Mg2GeSiN4 [Pmn21], P on Si's site; r2SCAN with HSE06 band edges; unpaired electrons (charge +1): 0.00; unpaired electrons (charge 0): 1; unpaired electrons (charge -1): 0.00